Calculated properties

Within r²SCAN+rVV10, Ag2ZnBr4 (Fd-3m) is found to have a conventional cell volume (56 atoms) of 1457 Å³. AuCu (Pmma) was studied in CHGNet 0.3.0 (machine-learned potential), where its volume of the unit cell equals 59.72 Å³ and its number of atoms in the cell equals 4. Within r²SCAN, TlLu(SeO4)2 (P-3m1) is found to have a conventional cell volume (Z = 1) of 216.1 Å³. Ga6IrTeSe (P-6) was studied in r²SCAN, where its cell volume V (9 atoms) equals 181.4 Å³ and its volume per atom equals 20.16 Å³.